Computed values

formula & space group & case & theory & remark & zero-phonon transition energy for hole capture by the q = +1 defect [eV] & average phonon energy for hole capture in charge state +1 [meV] \\
\hline
Ca₂MgAs₂ & Cmc2₁, orthorhombic & Ca self-interstitial & r2SCAN+rVV10 with HSE06 band edges & further charges may be stable & 1.71 & 24 \\